Calculated properties

PtGeP in P21/c by DFT-r2SCAN → unit cell volume 204.5 Å³, number of atoms in the cell 12
Ta2WMo8 in C2/m, monoclinic by PET-OMat-S (machine-learned potential) → unit cell volume (Z = 2) 356.8 Å³